Task: estimate the r2SCAN+rVV10 result for K8PbTe6 [I-42m].
Answer: K 3p PDOS per atom integrated over occupied states 6.0, K 3p-band center vs. EF (occupied states) -14.22 eV, Pb 6s PDOS per atom integrated over occupied states 1.9, Pb 6s-band center vs. EF (occupied states) -7.68 eV, Pb 6p PDOS per atom integrated over occupied states 1.9 and Te 5s PDOS per atom integrated over occupied states 1.8

Task: estimate the DFT-r2SCAN result for Pd2TlF5 [Imma, #74].
Answer: F 2p PDOS per atom integrated over occupied states 5.6 and barycentre of the filled part of the F 2p band referenced to the valence band edge Ev -5.08 eV

Q: What does DFT-r2SCAN give for Al2CuPd3 [P4/mmm, #123]?
A: The Pd 4d PDOS per atom integrated over occupied states is 9.4, the Pd 4d-band center vs. EF (occupied states) is -3.85 eV, the Cu 3d PDOS per atom integrated over occupied states is 9.8, the Cu 3d-band center vs. EF (occupied states) is -2.45 eV, the Al 3p PDOS per atom integrated over occupied states is 2.2 and the Al 3p-band center vs. EF (occupied states) is -4.31 eV.

Task: estimate the DFT-r2SCAN result for CuPd2Y4 [R-3m, #166].
Answer: Y 4d PDOS per atom integrated over occupied states 2.0, Y 4d-band center vs. EF (occupied states) -1.97 eV, Pd 4d PDOS per atom integrated over occupied states 9.2, Pd 4d-band center vs. EF (occupied states) -3.62 eV, Cu 3d PDOS per atom integrated over occupied states 9.7 and Cu 3d-band center vs. EF (occupied states) -3.13 eV

Task: estimate the DFT-r2SCAN result for YbCaNBr [R3m, #160].
Answer: Br 4p PDOS per atom integrated over occupied states 5.5 and barycentre of the filled part of the Br 4p band referenced to the valence band edge Ev -6.47 eV

Task: estimate the DFT-r2SCAN result for Pd4CuAg3 [I4/mmm].
Answer: Pd 4d PDOS per atom integrated over occupied states 9.5, Pd 4d-band center vs. EF (occupied states) -2.12 eV, Cu 3d PDOS per atom integrated over occupied states 9.8, Cu 3d-band center vs. EF (occupied states) -2.01 eV, Ag 4d PDOS per atom integrated over occupied states 9.8 and Ag 4d-band center vs. EF (occupied states) -4.40 eV

Q: What does r2SCAN+U give for CrCo3La4O12 [P-1, #2]?
A: The Cr 3d PDOS per atom integrated over occupied states is 4.1, the barycentre of the filled part of the Cr 3d band referenced to the valence band edge Ev is -2.38 eV, the O 2p PDOS per atom integrated over occupied states is 4.9 and the barycentre of the filled part of the O 2p band referenced to the valence band edge Ev is -3.13 eV.

Task: estimate the DFT-r2SCAN result for SnIn2Ba6 [Immm, #71].
Answer: Sn 5s PDOS per atom integrated over occupied states 1.8, barycentre of the filled part of the Sn 5s band referenced to the valence band edge Ev -6.45 eV, Sn 5p PDOS per atom integrated over occupied states 4.1 and barycentre of the filled part of the Sn 5p band referenced to the valence band edge Ev -1.06 eV

Q: What does r2SCAN+U give for Cr2YbK2CsO8 [Cm, #8]?
A: The Cs 5p PDOS per atom integrated over occupied states is 5.9, the Cs 5p-band center vs. EF (occupied states) is -8.26 eV, the K 3p PDOS per atom integrated over occupied states is 6.0, the K 3p-band center vs. EF (occupied states) is -13.85 eV, the Yb 5d PDOS per atom integrated over occupied states is 1.1 and the Yb 5d-band center vs. EF (occupied states) is -4.77 eV.

Q: What does DFT-r2SCAN give for NbSb [P2_13, #198]?
A: The Nb 4d PDOS per atom integrated over occupied states is 4.5, the Nb 4d-band center vs. EF (occupied states) is -2.49 eV, the Sb 5s PDOS per atom integrated over occupied states is 1.5, the Sb 5s-band center vs. EF (occupied states) is -10.45 eV, the Sb 5p PDOS per atom integrated over occupied states is 3.3 and the Sb 5p-band center vs. EF (occupied states) is -4.14 eV.

Task: estimate the DFT-r2SCAN result for LaBaF6 [P-1, #2].
Answer: F 2p PDOS per atom integrated over occupied states 5.5 and barycentre of the filled part of the F 2p band referenced to the valence band edge Ev -1.24 eV

Q: What does DFT-r2SCAN give for ZnCuFe [Pbcm, #57]?
A: The Fe 3d PDOS per atom integrated over occupied states is 6.8, the Fe 3d-band center vs. EF (occupied states) is -2.62 eV, the Cu 3d PDOS per atom integrated over occupied states is 9.8, the Cu 3d-band center vs. EF (occupied states) is -3.22 eV, the Zn 3d PDOS per atom integrated over occupied states is 10 and the Zn 3d-band center vs. EF (occupied states) is -7.61 eV.

Task: estimate the r2SCAN+U+rVV10 result for Cs2WBr6 [Fm-3m].
Answer: Cs 5p PDOS per atom integrated over occupied states 6.0, barycentre of the filled part of the Cs 5p band referenced to the valence band edge Ev -6.88 eV, W 5d PDOS per atom integrated over occupied states 4.3, Br 4p PDOS per atom integrated over occupied states 5.5 and barycentre of the filled part of the Br 4p band referenced to the valence band edge Ev -1.87 eV

Q: What does r2SCAN+rVV10 give for SrMnGe [P4/nmm]?
A: The Mn 3d PDOS per atom integrated over occupied states is 5.5, the barycentre of the filled part of the Mn 3d band referenced to the valence band edge Ev is -3.46 eV, the Ge 4s PDOS per atom integrated over occupied states is 1.6, the barycentre of the filled part of the Ge 4s band referenced to the valence band edge Ev is -8.53 eV, the Ge 4p PDOS per atom integrated over occupied states is 4.1 and the barycentre of the filled part of the Ge 4p band referenced to the valence band edge Ev is -2.23 eV.

Q: What does DFT-r2SCAN give for Pt2Ni2GeSi [P4mm, #99]?
A: The Ge 4p PDOS per atom integrated over occupied states is 3.0, the Ge 4p-band center vs. EF (occupied states) is -5.28 eV, the Si 3p PDOS per atom integrated over occupied states is 2.9 and the Si 3p-band center vs. EF (occupied states) is -5.49 eV.

Q: What does DFT-r2SCAN give for AgAsSeO6 [P312, #149]?
A: The Se 4p PDOS per atom integrated over occupied states is 1.5, the barycentre of the filled part of the Se 4p band referenced to the valence band edge Ev is -7.92 eV, the O 2p PDOS per atom integrated over occupied states is 4.7 and the barycentre of the filled part of the O 2p band referenced to the valence band edge Ev is -4.23 eV.

Task: estimate the DFT-r2SCAN result for TiCaN2 [Pna2_1, #33].
Answer: Ti 3d PDOS per atom integrated over occupied states 2.3, barycentre of the filled part of the Ti 3d band referenced to the valence band edge Ev -2.26 eV, N 2p PDOS per atom integrated over occupied states 4.4 and barycentre of the filled part of the N 2p band referenced to the valence band edge Ev -1.85 eV

Task: estimate the DFT-r2SCAN result for RhAgSe2 [C2/m, #12].
Answer: Ag 4d PDOS per atom integrated over occupied states 9.8, barycentre of the filled part of the Ag 4d band referenced to the valence band edge Ev -3.99 eV, Rh 4d PDOS per atom integrated over occupied states 8.0, barycentre of the filled part of the Rh 4d band referenced to the valence band edge Ev -2.51 eV, Se 4p PDOS per atom integrated over occupied states 4.5 and barycentre of the filled part of the Se 4p band referenced to the valence band edge Ev -3.55 eV

Task: estimate the r2SCAN+rVV10 result for CsAgCu2Br4 [I222].
Answer: Br 4p PDOS per atom integrated over occupied states 5.6 and barycentre of the filled part of the Br 4p band referenced to the valence band edge Ev -3.23 eV

Task: estimate the DFT-r2SCAN result for CrB2O6 [Ibam, #72].
Answer: Cr 3d PDOS per atom integrated over occupied states 3.9, barycentre of the filled part of the Cr 3d band referenced to the valence band edge Ev -4.41 eV, B 2p PDOS per atom integrated over occupied states 1.0, barycentre of the filled part of the B 2p band referenced to the valence band edge Ev -5.59 eV, O 2p PDOS per atom integrated over occupied states 4.7 and barycentre of the filled part of the O 2p band referenced to the valence band edge Ev -3.04 eV

Task: estimate the DFT-r2SCAN result for La10Ga3As3 [P-62m].
Answer: La 5d PDOS per atom integrated over occupied states 2.1, La 5d-band center vs. EF (occupied states) -1.51 eV, La 4f PDOS per atom integrated over occupied states 0.1, La 4f-band center vs. EF (occupied states) -1.17 eV, Ga 4s PDOS per atom integrated over occupied states 1.2 and Ga 4s-band center vs. EF (occupied states) -5.65 eV

Q: What does r2SCAN+rVV10 give for Nb4SiTe4 [Pbam, #55]?
A: The Nb 4d PDOS per atom integrated over occupied states is 4.3, the Nb 4d-band center vs. EF (occupied states) is -2.31 eV, the Si 3p PDOS per atom integrated over occupied states is 2.7, the Te 5s PDOS per atom integrated over occupied states is 1.8, the Te 5s-band center vs. EF (occupied states) is -11.10 eV and the Te 5p PDOS per atom integrated over occupied states is 4.2.

Q: What does r2SCAN+rVV10 give for Eu2SeBr2 [P-3m1]?
A: The Eu 5d PDOS per atom integrated over occupied states is 1.3, the Eu 4f PDOS per atom integrated over occupied states is 6.9, the barycentre of the filled part of the Eu 4f band referenced to the valence band edge Ev is -0.23 eV, the Se 4p PDOS per atom integrated over occupied states is 4.6, the barycentre of the filled part of the Se 4p band referenced to the valence band edge Ev is -3.73 eV and the Br 4p PDOS per atom integrated over occupied states is 5.3.

Task: estimate the r2SCAN+rVV10 result for Pu2BiK3Se6 [C2/m, #12].
Answer: Pu 5f PDOS per atom integrated over occupied states 5.3, barycentre of the filled part of the Pu 5f band referenced to the valence band edge Ev -0.59 eV, Se 4p PDOS per atom integrated over occupied states 4.7 and barycentre of the filled part of the Se 4p band referenced to the valence band edge Ev -2.34 eV

Q: What does DFT-r2SCAN give for Au2YCa2 [P4/mbm, #127]?
A: The Y 4d PDOS per atom integrated over occupied states is 2.3, the Y 4d-band center vs. EF (occupied states) is -1.67 eV, the Au 5d PDOS per atom integrated over occupied states is 9.7 and the Au 5d-band center vs. EF (occupied states) is -4.93 eV.

Q: What does r2SCAN+rVV10 give for C17H15CuNO4 [P-1, #2]?
A: The C 2p PDOS per atom integrated over occupied states is 2.7, the barycentre of the filled part of the C 2p band referenced to the valence band edge Ev is -5.25 eV, the O 2p PDOS per atom integrated over occupied states is 4.7 and the barycentre of the filled part of the O 2p band referenced to the valence band edge Ev is -4.27 eV.

Q: What does DFT-r2SCAN give for IrRh4Y5 [P4/mmm, #123]?
A: The Y 4d PDOS per atom integrated over occupied states is 2.0, the Y 4d-band center vs. EF (occupied states) is -2.61 eV, the Rh 4d PDOS per atom integrated over occupied states is 8.4, the Rh 4d-band center vs. EF (occupied states) is -2.45 eV, the Ir 5d PDOS per atom integrated over occupied states is 8.1 and the Ir 5d-band center vs. EF (occupied states) is -2.64 eV.

Q: What does r2SCAN+rVV10 give for InGe6Se8 [R-3, #148]?
A: The In 5s PDOS per atom integrated over occupied states is 1.0, the In 5s-band center vs. EF (occupied states) is -6.04 eV, the In 5p PDOS per atom integrated over occupied states is 1.6, the Ge 4s PDOS per atom integrated over occupied states is 1.7, the Ge 4s-band center vs. EF (occupied states) is -7.09 eV and the Ge 4p PDOS per atom integrated over occupied states is 2.1.

Q: What does DFT-r2SCAN give for SnWNb6 [Pm-3, #200]?
A: The Nb 4d PDOS per atom integrated over occupied states is 4.3, the Nb 4d-band center vs. EF (occupied states) is -1.99 eV, the W 5d PDOS per atom integrated over occupied states is 4.8, the W 5d-band center vs. EF (occupied states) is -2.05 eV, the Sn 5s PDOS per atom integrated over occupied states is 1.2 and the Sn 5s-band center vs. EF (occupied states) is -8.60 eV.

Task: estimate the DFT-r2SCAN result for La5MgCu4 [P4/mmm].
Answer: La 5d PDOS per atom integrated over occupied states 2.4, La 5d-band center vs. EF (occupied states) -1.74 eV, La 4f PDOS per atom integrated over occupied states 0.2, La 4f-band center vs. EF (occupied states) -1.32 eV, Cu 3d PDOS per atom integrated over occupied states 9.7 and Cu 3d-band center vs. EF (occupied states) -3.04 eV

Q: What does r2SCAN+rVV10 give for C11H16N2O5S [P-1, #2]?
A: The N 2p PDOS per atom integrated over occupied states is 2.8, the barycentre of the filled part of the N 2p band referenced to the valence band edge Ev is -6.65 eV, the S 3p PDOS per atom integrated over occupied states is 2.7 and the barycentre of the filled part of the S 3p band referenced to the valence band edge Ev is -4.30 eV.

Q: What does r2SCAN+rVV10 give for TaHgCsCl6 [P312, #149]?
A: The Cs 5p PDOS per atom integrated over occupied states is 6.0, the barycentre of the filled part of the Cs 5p band referenced to the valence band edge Ev is -7.76 eV, the Hg 5d PDOS per atom integrated over occupied states is 10, the barycentre of the filled part of the Hg 5d band referenced to the valence band edge Ev is -4.04 eV, the Ta 5d PDOS per atom integrated over occupied states is 3.3 and the Cl 3p PDOS per atom integrated over occupied states is 5.4.